DFT results

With r2SCAN+rVV10, we obtain for C12H14O2S [P21] an occupation n_2p per C atom of 2.9, an occupied C 2p band center relative to the valence band maximum of -4.73 eV, an occupation n_1s per H atom of 0.7, an occupied H 1s band center relative to the valence band maximum of -5.09 eV, an occupation n_2p per O atom of 4.7 and an occupied O 2p band center relative to the valence band maximum of -3.02 eV.
Calculations on CaNi2(PO4)2 [C2/c, #15] with r2SCAN+U yield an occupation n_3d per Ni atom of 8.2, an occupied Ni 3d band center relative to the valence band maximum of -2.76 eV, an occupation n_3p per P atom of 1.0, an occupied P 3p band center relative to the valence band maximum of -5.32 eV, an occupation n_2p per O atom of 5.1 and an occupied O 2p band center relative to the valence band maximum of -3.13 eV.
Calculations on La2Pd3AgAl4 [P-4m2] with r²SCAN yield an occupation n_5d per La atom of 2.1, an occupied La 5d band center relative to the Fermi level of -2.18 eV, an occupation n_4f per La atom of 0.1, an occupied La 4f band center relative to the Fermi level of -1.78 eV, an occupation n_4d per Pd atom of 9.3 and an occupied Pd 4d band center relative to the Fermi level of -3.55 eV.
With r²SCAN, we obtain for YPdGa3 [Pnma, #62] an occupation n_4d per Y atom of 2.1, an occupied Y 4d band center relative to the Fermi level of -2.31 eV, an occupation n_4d per Pd atom of 9.2, an occupied Pd 4d band center relative to the Fermi level of -3.98 eV, an occupation n_4s per Ga atom of 1.1 and an occupied Ga 4s band center relative to the Fermi level of -6.51 eV.
Calculations on C26H18Br2Cl2CuN4O6S2 [P-1, #2] with r2SCAN+rVV10 yield an occupation n_4p per Br atom of 5.0, an occupied Br 4p band center relative to the valence band maximum of -2.87 eV, an occupation n_3p per Cl atom of 5.1 and an occupied Cl 3p band center relative to the valence band maximum of -3.43 eV.
Calculations on Ba6TeS4 [Cmcm, #63] with r2SCAN+rVV10 yield an occupation n_3p per S atom of 5.4 and an occupied S 3p band center relative to the Fermi level of -3.80 eV.
Calculations on AuIn5Te8 [C2, #5] with r2SCAN+rVV10 yield an occupation n_5d per Au atom of 9.8, an occupied Au 5d band center relative to the valence band maximum of -3.59 eV, an occupation n_5s per In atom of 1.1, an occupied In 5s band center relative to the valence band maximum of -6.36 eV, an occupation n_5p per In atom of 1.7 and an occupation n_5s per Te atom of 1.7.
With r²SCAN, we obtain for W2Co [I4/mcm, #140] an occupation n_5d per W atom of 5.0, an occupied W 5d band center relative to the Fermi level of -2.91 eV, an occupation n_3d per Co atom of 7.8 and an occupied Co 3d band center relative to the Fermi level of -2.66 eV.